Task: estimate the PET-MAD-S 1.6 (machine-learned potential) result for α-cristobalite SiO2 (P41212).
Answer: unit cell volume (12 atoms) 172.4 Å³

Q: What does LDA give for CdCu2ZnO4 (Cmmm, orthorhombic)?
A: The unit cell volume (16 atoms) is 158.1 Å³.

Task: estimate the r²SCAN result for beta-Sn3N4.
Answer: unit cell volume 233.6 Å³ and number of formula units Z 2

Q: What does HSE06+D3(BJ) give for ZrAuCl6 (P-1, triclinic)?
A: The unit cell volume is 196.7 Å³ and the number of formula units Z is 1.

Q: What does r²SCAN give for beta-TiPt?
A: The unit cell volume (2 atoms) is 31.64 Å³.

Q: What does GGA-PBEsol give for Co3GaAl2 (P4/mmm, tetragonal)?
A: The unit cell volume (6 atoms) is 67.86 Å³ and the volume per atom is 11.31 Å³.

Q: What does PET-OMat-S (machine-learned potential) give for rock-salt TiO?
A: The unit cell volume is 78.52 Å³ and the number of formula units Z is 4.

Task: estimate the PET-OMAD-S (machine-learned potential) result for La3ScGe4Si4 (C222, orthorhombic).
Answer: unit cell volume (24 atoms) 506.9 Å³

Task: estimate the GGA-PBE result for CsBaScTe3 (Cmcm, orthorhombic).
Answer: unit cell volume 1176 Å³, number of atoms in the cell 24 and volume per atom 49.01 Å³

Q: What does LDA give for Ni2Si (Fm-3m, cubic)?
A: The unit cell volume is 140.8 Å³ and the number of atoms in the cell is 12.

Task: estimate the vdW-DF3-opt1 result for Pb2Mo2NO5 (P4/mmm, tetragonal).
Answer: unit cell volume (Z = 1) 126.4 Å³

Task: estimate the r2SCAN+rVV10 result for NbMn2C2 (P-3, trigonal).
Answer: unit cell volume 162.9 Å³ and number of atoms in the cell 15

Task: estimate the GGA-PBEsol result for LiSc(CN2)2 (C2/m, monoclinic).
Answer: unit cell volume 178.6 Å³ and number of atoms in the cell 16

Task: estimate the EAM (force field) result for WAg5 (R32, rhombohedral).
Answer: unit cell volume (hexagonal axes, Z = 3) 311.1 Å³

Task: estimate the r2SCAN+U result for Ca2Fe2O5 (C2, monoclinic).
Answer: unit cell volume (18 atoms) 242.5 Å³

Q: What does r2SCANh give for (H3O)KSO4 (P21/c, monoclinic)?
A: The unit cell volume is 446.4 Å³, the number of formula units Z is 4 and the volume per atom is 11.16 Å³.